r²SCAN run on Ba₄Pd₃Au (space group Pmm2) finished: resistivity–mean free path product along the worst axis = 34.3 ×10⁻¹⁶ Ω m²
HSE06 + spin-orbit coupling run on BaSn₂S₃ (space group P2₁/m), n-type conduction finished: thermopower at 900 K for a doping level of 1e+18 cm⁻³ = -617 uV/K, thermopower at 900 K for a doping level of 1e+19 cm⁻³ = -419 uV/K, thermopower at 900 K for a doping level of 1e+20 cm⁻³ = -223 uV/K, thermopower at 900 K for a doping level of 1e+21 cm⁻³ = -73 uV/K